Calculated properties

Ba<sub>9</sub>Nb<sub>7</sub>F<sub>53</sub> [P1] by HSE06 hybrid DFT -> calculated smallest direct gap 5.87 eV
HfNi<sub>9</sub>Ge<sub>2</sub> [P4/mmm] by r2SCAN meta-GGA -> cell volume per atom 11.5 Å3/atom